vdW-DF-cx predicts that LiBiO₃ (R3̄) has a unit cell volume (hexagonal axes) of 380.5 Å³, a number of atoms in the cell of 30 and a volume per atom of 12.68 Å³. r2SCAN predicts that ZrTiCu (P4/nmm) has a unit cell volume (6 atoms) of 102.9 Å³. PBEsol+D3(BJ) predicts that Cu₂ZnSnSSe₃ (Cm) has a unit cell volume (Z = 2) of 338.6 Å³. r2SCAN+rVV10 predicts that Ta6CN5 (R32) has a unit cell volume (hexagonal axes) of 389.1 Å³ and a number of formula units Z of 3. PBE gives Pb₆S₅Se (C2/m) a unit cell volume (24 atoms) of 657.8 Å³. PET-OMAD-S+D3(BJ) (machine-learned potential) predicts that BrCl (Cmcm) has a unit cell volume of 213.5 Å³ and a number of atoms in the cell of 8. HSE06 predicts that NiCo2Ir2ZnGa2 (P4mm) (remark: doubtful) has a unit cell volume of 103.8 Å³ and a number of atoms in the cell of 8. PBEsol gives KAgIn2Se4 (I-4) (remark: doubtful: it relaxed to a cell whose proportions differ from the given one's by over 8%) a unit cell volume of 480.0 Å³ and a number of atoms in the cell of 16. HSE06 predicts that BaSrZnAsSb (Pm) has a unit cell volume (10 atoms) of 334.9 Å³. rVV10 predicts that Y₂AsPSe₈ (C2) has a unit cell volume of 648.4 Å³, a number of atoms in the cell of 24 and a volume per atom of 27.02 Å³. PBEsol gives Ti₃MoCo₂SiGe₂ (Pm) a unit cell volume of 123.9 Å³ and a number of atoms in the cell of 9. PET-OMat-S (machine-learned potential) gives CeFeGe₂ (Cmcm) a unit cell volume (Z = 4) of 296.7 Å³.